Simulation summary

DFT (r2SCAN) gives Cs3Li2In3Br12 (P-4m2) a total magnetic moment per formula unit of 0.00 μB.
r²SCAN+U predicts that AcVO4 (I41/amd) has a magnetic moment of 0.00 μB/formula unit.
hybrid DFT (HSE06) predicts that tetragonal MgLaMn$_2$Al (No. 119) (remark: doubtful: it relaxed to a cell whose proportions differ from the given one's by over 8%; another spin order may be lower) has a magnetic moment of 8.87 μB per formula unit.
PW91 gives cubic CdCo$_3$O$_4$ (No. 221) (remark: not the ground state) a net moment of 8.72 μB/formula unit.
DFT-PBEsol gives tetragonal Ni$_5$Co$_2$Sn (No. 139) (remark: another spin order may be lower) a net moment of 5.07 μB/formula unit.
r²SCAN+D4 predicts that nevskite (bismuth monoselenide) (No. 164) has a total spin moment per formula unit of 0.00 μB.
optB88-vdW gives 1T-platinum diselenide (No. 164) a net magnetic moment of 0.00 μB per formula unit.
DFT (r2SCAN) predicts that tetragonal Mg$_3$CrRu$_2$ (No. 119) has a total spin moment of 0.00 μB per formula unit.
DFT (r2SCAN) predicts that rhombohedral BaSr$_3$In$_8$Ge$_{15}$ (No. 146) has a magnetic moment of 0.00 μB per formula unit.
vdW-DF-C09 predicts that monoclinic CrPd$_2$Au$_6$ (No. 12) (remark: other calculations of this phase find no net moment) has a magnetic moment of 3.93 μB per formula unit.
rev-vdW-DF2 predicts that HgBF4 (R-3m) has a net moment of 0.00 μB/formula unit.
DFT (r2SCAN) gives Ni3Ti-type ZrPd$_3$ a magnetic moment of 0.00 μB per formula unit.
hybrid DFT (HSE06) gives tetragonal Pu$_2$Ni$_2$In (No. 127) (remark: not the ground state) a total magnetic moment of 10.24 μB/formula unit.
DFT (r2SCAN) predicts that tetragonal Mn$_2$Ir$_3$Al$_3$ (No. 123) has a total magnetization of 0.00 μB per formula unit.
DFT (r2SCAN) gives cubic Ba(BF$_4$)$_2$ (barium tetrafluoroborate) (No. 225) a total magnetic moment per formula unit of 0.00 μB.
rev-vdW-DF2 gives triclinic MnSnSe$_4$ (No. 2) (remark: another spin order may be lower) a net moment per formula unit of 2.85 μB.
DFT (r2SCAN) gives monoclinic GaAl$_2$P$_3$ (No. 9) a total spin moment per formula unit of 0.00 μB.
r²SCAN+rVV10 predicts that orthorhombic Ba$_2$Bi (No. 62) has a total spin moment of 0.98 μB per formula unit.
r²SCAN+U predicts that tetragonal Mg$_{27}$Ni$_8$TcO$_{36}$ (No. 123) (remark: the magnetic order is undecided) has a total magnetic moment per formula unit of 1.00 μB.
DFT (r2SCAN) predicts that monoclinic Cu$_2$CrO$_4$ (No. 15) (remark: another spin order may be lower) has a net magnetic moment of 2.00 μB/formula unit.
DFT (r2SCAN) gives L11 PdAg a total spin moment of 0.00 μB per formula unit.
r²SCAN+rVV10 predicts that rhombohedral Lu$_2$H$_5$ (No. 166) has a total magnetic moment per formula unit of 0.00 μB.
DFT-PBE predicts that rhombohedral Li$_7$N$_2$F (No. 166) has a total spin moment of 0.00 μB per formula unit.
DFT (r2SCAN) gives hexagonal CaNi$_5$ (No. 191) a magnetic moment of 2.59 μB/formula unit.